Computed values

derived from HSE06, and from the study of self-trapping (r2SCAN+rVV10, with the carrier's self-interaction removed), with any spin-orbit correction run on BeV2Si21O48 (C2) finished: theoretical energy gap, corrected for any spin-orbit coupling, minus the depth of the self-trapped hole (STH) state measured from the VBM = 1.88 eV
derived from HSE06, and from the study of self-trapping (r2SCAN, with the carrier's self-interaction removed), with any spin-orbit correction run on BiV3O9 (C2221, #20) finished: theoretical energy gap, corrected for any spin-orbit coupling, minus the depth of the self-trapped hole (STH) state measured from the VBM = 2.42 eV
derived from HSE06, and from the study of self-trapping (r2SCAN, with the carrier's self-interaction removed), with any spin-orbit correction run on LiSc8(NH)(NH2)3F20 (P1, #1) finished: theoretical energy gap, corrected for any spin-orbit coupling, minus the depth of the self-trapped hole (STH) state measured from the VBM = 1.62 eV